DFT results

formula & space group & functional & remark & low-frequency dielectric constant \\
\hline
tetragonal MgCdSi2As4 & I-4, no. 82 & DFT-PBEsol & doubtful & 14.0 \\
gamma-Hf(H2PO4)(PO4)·2H2O & - & r²SCAN and r²SCAN+rVV10 & - & 6.8 \\
Li2I3 & C2/m & r²SCAN+D4 & - & 22.9 \\
rhombohedral intermetallic Nb2Ru3Sn2 & R3m, no. 160 & DFT (r2SCAN) & - & 57.7 \\
hexagonal CaAgSb (calcium silver antimonide) & P6_3mc, no. 186 & r²SCAN and r²SCAN+rVV10 & - & 19.9 \\
tetragonal Al2SiS & I-42d, no. 122 & DFT (r2SCAN) & - & 11.8 \\
SrSe3 & P-421m & r²SCAN and r²SCAN+rVV10 & - & 16.1 \\
orthorhombic ordered Ba0.75Sr0.25O & Cmmm, no. 65 & DFT (r2SCAN) & - & 54.2 \\
cubic perovskite rubidium nickel fluoride & - & r²SCAN+U and HSE06 & - & 5.8 \\
orthorhombic ordered Mg0.5Zn0.5Se & Pmn2_1, no. 31 & r²SCAN and r²SCAN+rVV10 & - & 7.9 \\
AuAsTe & Pca21 & r²SCAN and r²SCAN+rVV10 & - & 20.2 \\
tetragonal YCuOTe & P4/nmm, no. 129 & DFT (r2SCAN) & - & 18.4 \\